Computed values

orthorhombic Cd₄S₃Se (Pmm2) | DFT (LDA) | cell volume V (8 atoms): 196.2 Å³
rhombohedral Ga₈P₅As₂Sb (R3m) | PET-OMat-S (machine-learned potential) | cell volume V (hexagonal axes, 48 atoms): 1086 Å³
orthorhombic Zr₃Mn (Cmcm) | DFT-r2SCAN | unit-cell volume: 340.8 Å³ | number of formula units Z: 4
trigonal MgTeCl₆ (P3̄1m) | r2SCAN+rVV10 | volume of the conventional unit cell: 427.8 Å³ | number of atoms in the cell: 16